Simulation summary

1. Ba3Te4O11 in P-1, hole transport: r2SCAN + spin-orbit coupling (remark: The holes are so heavy that they may hop rather than move in bands, which the calculation assumes) peak τ-scaled power factor σS²/τ at 300 K 3.3 ×10¹⁰ W/(m K² s), peak τ-scaled power factor σS²/τ at 600 K 3.4 ×10¹⁰ W/(m K² s), peak τ-scaled power factor σS²/τ at 900 K 3.1 ×10¹⁰ W/(m K² s)
2. alpha-Sn in Fd-3m, holes: HSE06 + spin-orbit coupling maximum S²σ/τ at 300 K for abs(S) ≥ 100 μV/K 2.9 ×10¹⁰ W/(m K² s), maximum S²σ/τ at 600 K for abs(S) ≥ 100 μV/K 12 ×10¹⁰ W/(m K² s), maximum S²σ/τ at 900 K for abs(S) ≥ 100 μV/K 27 ×10¹⁰ W/(m K² s)
3. Ba2GeO2S2 in P2_1/m, hole transport: HSE06 + spin-orbit coupling peak τ-scaled power factor σS²/τ at 300 K 13 ×10¹⁰ W/(m K² s), peak τ-scaled power factor σS²/τ at 600 K 20 ×10¹⁰ W/(m K² s), peak τ-scaled power factor σS²/τ at 900 K 25 ×10¹⁰ W/(m K² s)
4. NaErS2 in R-3m, hole transport: r2SCAN + spin-orbit coupling peak τ-scaled power factor σS²/τ at 300 K 13 ×10¹⁰ W/(m K² s), peak τ-scaled power factor σS²/τ at 600 K 36 ×10¹⁰ W/(m K² s), peak τ-scaled power factor σS²/τ at 900 K 57 ×10¹⁰ W/(m K² s)
5. Cu2CdSiSe4 in I-42m, hole transport: HSE06 + spin-orbit coupling peak τ-scaled power factor σS²/τ at 300 K 13 ×10¹⁰ W/(m K² s), peak τ-scaled power factor σS²/τ at 600 K 45 ×10¹⁰ W/(m K² s), peak τ-scaled power factor σS²/τ at 900 K 77 ×10¹⁰ W/(m K² s)
6. CuTaF6 in R-3, n-type carriers: HSE06 + spin-orbit coupling (remark: The electrons are so heavy that they may hop rather than move in bands, which the calculation assumes) peak τ-scaled power factor σS²/τ at 300 K 12 ×10¹⁰ W/(m K² s), peak τ-scaled power factor σS²/τ at 600 K 10 ×10¹⁰ W/(m K² s), peak τ-scaled power factor σS²/τ at 900 K 8.2 ×10¹⁰ W/(m K² s)
7. L12 Pd3Sn in Pm-3m, electrons: r2SCAN + spin-orbit coupling (remark: The undoped crystal's own electrons and holes change the coefficient by 10 μV/K or more up to 10²¹ per cm³ at 300 K, up to 10²¹ at 600 K and up to 10²¹ at 900 K, and the second set's often at heavier doping and lower temperature too. Those values, of which some even have their sign reversed, hang on the overlap, and on giving electrons and holes the same relaxation time) peak τ-scaled power factor σS²/τ at 900 K 0.0070 ×10¹⁰ W/(m K² s)
8. Pb4TiO6 in Cc, n-type carriers: r2SCAN + spin-orbit coupling peak τ-scaled power factor σS²/τ at 300 K 8.5 ×10¹⁰ W/(m K² s), peak τ-scaled power factor σS²/τ at 600 K 14 ×10¹⁰ W/(m K² s)
9. Be2Si2AsP3 in C2, hole transport: r2SCAN + spin-orbit coupling maximum S²σ/τ at 300 K for abs(S) ≥ 100 μV/K 15 ×10¹⁰ W/(m K² s)
10. mixed-valence perovskite CsAuBr3, hole transport: HSE06 + spin-orbit coupling peak τ-scaled power factor σS²/τ at 300 K 14 ×10¹⁰ W/(m K² s), peak τ-scaled power factor σS²/τ at 600 K 37 ×10¹⁰ W/(m K² s), peak τ-scaled power factor σS²/τ at 900 K 61 ×10¹⁰ W/(m K² s)
11. Ba6Mg7F26 in Immm, electrons: r2SCAN + spin-orbit coupling peak τ-scaled power factor σS²/τ at 300 K 3.0 ×10¹⁰ W/(m K² s), peak τ-scaled power factor σS²/τ at 600 K 8.0 ×10¹⁰ W/(m K² s), peak τ-scaled power factor σS²/τ at 900 K 13 ×10¹⁰ W/(m K² s)
12. monoclinic zinc diarsenide, hole transport: r2SCAN + spin-orbit coupling (remark: The undoped crystal's own electrons and holes change the coefficient by 10 μV/K or more up to 10¹⁸ per cm³ at 600 K and up to 10¹⁹ at 900 K, and the second set's often at heavier doping and lower temperature too. Those values hang on the gap, and on giving electrons and holes the same relaxation time. r2SCAN usually makes a gap too narrow. HSE06 gives these bands a gap of 0.91 eV) peak τ-scaled power factor σS²/τ at 300 K 8.8 ×10¹⁰ W/(m K² s), peak τ-scaled power factor σS²/τ at 600 K 20 ×10¹⁰ W/(m K² s), peak τ-scaled power factor σS²/τ at 900 K 30 ×10¹⁰ W/(m K² s)
13. bulk Janus 3R-molybdenum sulfoselenide, hole transport: HSE06 + spin-orbit coupling maximum S²σ/τ at 600 K for abs(S) ≥ 100 μV/K 10 ×10¹⁰ W/(m K² s), maximum S²σ/τ at 900 K for abs(S) ≥ 100 μV/K 23 ×10¹⁰ W/(m K² s)
14. ZnInAlO4 in Cmcm, hole transport: HSE06 + spin-orbit coupling maximum S²σ/τ at 300 K for abs(S) ≥ 100 μV/K 10 ×10¹⁰ W/(m K² s)
15. cubic yttrium sesquioxide in Ia-3, hole transport: HSE06 + spin-orbit coupling peak τ-scaled power factor σS²/τ at 300 K 16 ×10¹⁰ W/(m K² s), peak τ-scaled power factor σS²/τ at 600 K 18 ×10¹⁰ W/(m K² s), peak τ-scaled power factor σS²/τ at 900 K 19 ×10¹⁰ W/(m K² s)
16. BaAl2Si2 in Cmcm, n-type carriers: r2SCAN + spin-orbit coupling (remark: The undoped crystal's own electrons and holes change the coefficient by 10 μV/K or more up to 10²¹ per cm³ at 300 K, up to 10²¹ at 600 K and up to 10²¹ at 900 K, and the second set's often at heavier doping and lower temperature too. Those values hang on the overlap, and on giving electrons and holes the same relaxation time. r2SCAN can close a real gap) peak τ-scaled power factor σS²/τ at 900 K 1.2 ×10¹⁰ W/(m K² s)